## NbSe$_{4}$W in C2/m, monoclinic
PBE+D3(BJ) results
unit cell volume (24 atoms): 489.6 Å³

## GeInLa$_{2}$ in Fm-3m, cubic
r2SCAN results
unit cell volume (16 atoms): 460.5 Å³

## Al$_{2}$Ni$_{3}$O$_{8}$Ti in Pmc2$_{1}$, orthorhombic
PBE+U results
unit cell volume (Z = 2): 294.8 Å³
volume per atom: 10.53 Å³

## SrPt3Ge2 in C2/m
r2SCAN results
unit cell volume (Z = 4): 461.3 Å³

## Cu$_{3}$Ni$_{2}$ in C2/m, monoclinic
PBE results
unit cell volume: 115.1 Å³
number of formula units Z: 2
volume per atom: 11.51 Å³

## Sc2NiCu in Amm2
r2SCAN results
unit cell volume (8 atoms): 135.4 Å³

## Bi$_{3}$FO$_{4}$ in P2/c, monoclinic
r2SCAN results
unit cell volume (Z = 2): 289.4 Å³

## GeNSc$_{2}$ in P6$_{3}$/mmc, hexagonal
OFR2 results
unit cell volume: 121.0 Å³
number of atoms in the cell: 8
volume per atom: 15.13 Å³

## Ni$_{2}$PdPt$_{2}$ in Imm2, orthorhombic
EAM (force field) results
unit cell volume: 133.0 Å³
number of formula units Z: 2

## CoFe$_{5}$Se$_{6}$ in P-3m1, trigonal
PBE results
unit cell volume (Z = 1): 189.7 Å³
volume per atom: 15.81 Å³

## rock-salt MgS
PBE results
unit cell volume: 142.6 Å³
number of formula units Z: 4
volume per atom: 17.83 Å³

## AgKNa$_{2}$O$_{2}$ in I4mm, tetragonal
MACE-MPA-0 (machine-learned potential) results
unit cell volume (12 atoms): 230.5 Å³
volume per atom: 19.21 Å³